Simulation summary

La₅NbN₆ in No. 12 by r2SCAN meta-GGA => intraband plasma frequency 3.56 eV, rms band velocity at the Fermi level 5.76 ×10⁵ m/s, product of resistivity and mean free path 23.0 ×10⁻¹⁶ Ω m², minimum plasma energy ħω_p 3.37 eV, maximum plasma frequency 3.80 eV, resistivity scaling figure of merit ρλ for the best axis 21.1 ×10⁻¹⁶ Ω m²
SnPbGe₃Si₃ in No. 6 by PET-OMAD-S (machine-learned potential) => lowest zone-centre optic mode frequency (negative when imaginary) 39.73 cm-1
Hf₂Co₆B in No. 225 by DFT-LDA => electronic density of states near the Fermi level (within about 0.2 eV) 0.974 states/eV per atom, maximum spin magnetic moment on a single atom 0.001 μB
barium zinc niobate in No. 164, 300 K by r2SCAN meta-GGA => 50% thermal conductivity accumulation frequency at 100 nm grain size 95 cm-1, 90% thermal conductivity accumulation frequency at 100 nm grain size 326 cm-1
BaZnSnS₄ in No. 43, point defect Hᵢ, in the growth limit that most favours this defect by r²SCAN+rVV10 with HSE06 band edges => E_form (E_F at midgap) 1.21 eV
non-crystalline In₁₉Sb₄₉Te₃₂ by r²SCAN+rVV10 (remark: a learned potential made the glass; this method failed its lab check; its conductivities tend to be low) => thermal conductivity at 600 K from Allen-Feldman theory 0.171 W m-1 K-1
(110) TlCuZn₁₄S₁₆ surface in No. 121 by r2SCAN meta-GGA => surface energy per unit area 0.84 J/m^2
Ag₃SbS₄ in No. 121, n-type carriers by HSE06 + SOC => highest power factor normalised by the relaxation time at 300 K 1.6 ×10¹⁰ W/(m K² s), highest power factor normalised by the relaxation time at 600 K 5.2 ×10¹⁰ W/(m K² s), highest power factor normalised by the relaxation time at 900 K 13 ×10¹⁰ W/(m K² s)